At the PBEsol level, ordered Li₂BaAs₁.₅P₀.₅ in Amm2 shows a unit cell volume of 421.7 Å³, a number of atoms in the cell of 20 and a volume per atom of 21.08 Å³.
At the r2SCAN level, ordered AgBr₀.₅Cl₀.₅ in P4/mmm shows a unit cell volume (4 atoms) of 91.22 Å³.
At the MACE-MPA-0 (machine-learned potential) level, Pb₇Se₂Te₅ in C2/m shows a unit cell volume of 949.2 Å³, a number of atoms in the cell of 28 and a volume per atom of 33.90 Å³.
According to PBEsol, Au₂IrRu in I4̄m2 has a unit cell volume of 121.6 Å³, a number of formula units Z of 2 and a volume per atom of 15.20 Å³.
According to r²SCAN+rVV10, RuGa₂OS₂ in Pc has a unit cell volume of 1287 Å³ and a number of formula units Z of 12.
At the r2SCAN level, Sr₃IrC₃N₃ in P6₃/m shows a unit cell volume of 370.2 Å³, a number of formula units Z of 2 and a volume per atom of 18.51 Å³.
According to SevenNet-l3i5 (machine-learned potential), Mn₂P in P4/nmm (remark: not the ground state) has a unit cell volume of 67.98 Å³, a number of formula units Z of 2 and a volume per atom of 11.33 Å³.
At the r²SCAN+U level, V₉TiO₂₅ in P1̄ shows a unit cell volume of 877.8 Å³ and a number of atoms in the cell of 70.
At the optB88-vdW level, Ga₃Cd₃Te₂SeI₃ in P31m shows a unit cell volume (Z = 1) of 398.1 Å³.
According to r2SCAN, hcp Pb in P63/mmc has a unit cell volume (2 atoms) of 62.22 Å³ and a volume per atom of 31.11 Å³.
At the SevenNet-0 (machine-learned potential) level, FeNaAsO₄ in Pnma (remark: not the ground state) shows a unit cell volume (28 atoms) of 364.0 Å³ and a volume per atom of 13.00 Å³.
According to AM05, Cd₃B₂Sn₃C₂ in P6̄m2 has a unit cell volume (10 atoms) of 175.1 Å³.
According to vdW-DF2, C15 Fe₂Y has a unit cell volume of 408.5 Å³ and a number of formula units Z of 8.
At the PBEsol level, BaBeGe in P63/mmc shows a unit cell volume (Z = 2) of 143.3 Å³.
According to r2SCAN, AlSc₂La₃O₉ in P3̄c1 has a unit cell volume (30 atoms) of 374.1 Å³.
According to r²SCAN+rVV10, EuLiPSe₄ in Ama2 has a unit cell volume of 703.9 Å³, a number of atoms in the cell of 28 and a volume per atom of 25.14 Å³.
At the r2SCAN level, Hf₂As₂Se in P3̄m1 shows a unit cell volume of 113.8 Å³ and a number of formula units Z of 1.
At the r²SCAN+D3(BJ)-ATM level, Fr5CuO2Po in P4/mmm shows a unit cell volume (9 atoms) of 361.5 Å³ and a volume per atom of 40.16 Å³.
At the PBEsol level, GaZnLa in Imma shows a unit cell volume (12 atoms) of 244.9 Å³.
At the PBE+U level, Mg5ZrCr4O15 in Pmm2 shows a unit cell volume of 321.2 Å³ and a number of formula units Z of 1.
At the LDA level, Al₄As₃P in P4̄3m shows a unit cell volume of 174.2 Å³ and a number of formula units Z of 1.
At the rev-vdW-DF2 level, Nb₂SSeTe₂ in P3m1 shows a unit cell volume of 140.4 Å³, a number of formula units Z of 1 and a volume per atom of 23.40 Å³.
According to r2SCAN, HfZr3Ti4Al6 in Imm2 has a unit cell volume (28 atoms) of 499.7 Å³.
At the r2SCAN level, PtRhZr in P6₃/mmc shows a unit cell volume of 99.12 Å³ and a number of formula units Z of 2.